| formula | space group | theory | result |
|---|---|---|---|
| C6H10S2 | P21/c | PET-OMAD-S+D3(BJ) (machine-learned potential) | volume of the conventional unit cell 699.5 Å³; number of atoms in the cell 72 |
| C15 ZrCr2 | Fd-3m | revPBE+D3 | cell volume V (24 atoms) 348.0 Å³ |